DFT results

Within r2SCAN, PrCu2Si2 in I4/mmm, tetragonal is found to have a vibrational entropy (50 K) of 11.5 J/(mol K), a vibrational entropy (100 K) of 45.0 J/(mol K), a vibrational entropy (200 K) of 105.0 J/(mol K), a vibrational entropy (298 K) of 148.5 J/(mol K), a vibrational entropy (600 K) of 231.5 J/(mol K) and a vibrational entropy (1000 K) of 294.5 J/(mol K).
Within r2SCAN, Sc2Ag4In3 in P-3m1 is found to have an energy above hull of 63 meV/atom, a cohesive energy of 3.23 eV/atom, a states at Fermi level of 0.40 per eV per atom, an unenhanced Sommerfeld coefficient of 8.55 mJ/(mol K²) and a density of 8.04 g/cm³.
Within r2SCAN, NbMoRhPt in Pmmm, orthorhombic is found to have an energy above hull of 35 meV/atom, a cohesive energy of 6.27 eV/atom, a states at Fermi level of 0.48 per eV per atom, an unenhanced Sommerfeld coefficient of 4.52 mJ/(mol K²), a density of 13.2 g/cm³ and a formation energy with spin-orbit coupling of -0.469 eV/atom.
TaMoNi14 in P4/mmm, tetragonal was studied in r2SCAN, where its energy above hull equals 39 meV/atom, its cohesive energy equals 4.98 eV/atom, its states at Fermi level equals 0.99 per eV per atom, its unenhanced Sommerfeld coefficient equals 37.3 mJ/(mol K²), its density equals 10.22 g/cm³ and its formation energy with spin-orbit coupling equals -0.062 eV/atom.
ZnAl2 in I4/mmm was studied in r2SCAN, where its energy above hull equals 31 meV/atom, its cohesive energy equals 2.85 eV/atom, its states at Fermi level equals 0.36 per eV per atom, its unenhanced Sommerfeld coefficient equals 2.52 mJ/(mol K²) and its density equals 4.27 g/cm³.
Pt8In2P in P4/mmm, tetragonal was studied in r2SCAN, harmonic, where its vibrational entropy at 298 K by r2SCAN equals 441 J/(mol K), its highest phonon at Γ without the LO shift by r2SCAN equals 320 cm⁻¹, its most imaginary phonon (negative, or 0 if there is none) by r2SCAN equals 0 cm⁻¹, its lowest optical phonon at Γ (negative if imaginary) by r2SCAN equals 44 cm⁻¹, its mean phonon frequency by r2SCAN equals 129 cm⁻¹ and its zero-point energy by r2SCAN equals 24.1 meV per atom.
Within r2SCAN, TaPd6Al in P4/mmm, tetragonal is found to have an energy above hull of 0.0 meV/atom, a cohesive energy of 5.11 eV/atom, a states at Fermi level of 0.13 per eV per atom, an unenhanced Sommerfeld coefficient of 2.40 mJ/(mol K²), a density of 11.83 g/cm³ and a formation energy with spin-orbit coupling of -0.588 eV/atom.
Y3RhIrPtZn3 in P-6, hexagonal was studied in r2SCAN, where its energy above hull equals 6 meV/atom, its cohesive energy equals 4.73 eV/atom, its states at Fermi level equals 0.56 per eV per atom, its unenhanced Sommerfeld coefficient equals 11.88 mJ/(mol K²), its density equals 9.22 g/cm³ and its formation energy with spin-orbit coupling equals -0.826 eV/atom.
TaNb4 in P-1, triclinic was studied in PBEsol+DMFT, where its electronic heat capacity coefficient γ equals 17.450 mJ/(mol K²). As measured, Nb0.8Ta0.2 (alloy, Im-3m) has a Sommerfeld coefficient of 7.25 mJ/(mol K²).
Within r2SCAN, Mg5Ag2Ga in Pbam is found to have an energy above hull of 29 meV/atom, a cohesive energy of 2.28 eV/atom, a states at Fermi level of 0.28 per eV per atom, an unenhanced Sommerfeld coefficient of 5.20 mJ/(mol K²) and a density of 4.42 g/cm³.
Within r2SCAN+U, hollandite-type RbCr4O8 is found to have an energy above hull of 19 meV/atom, a states at Fermi level of 0.21 per eV per atom, an unenhanced Sommerfeld coefficient of 6.4 mJ/(mol K²) and a density of 4.90 g/cm³.
Within PBEsol+DMFT, ReNiSn in P-43m, cubic (under 20 GPa) is found to have an electronic heat capacity coefficient γ of 8.040 mJ/(mol K²).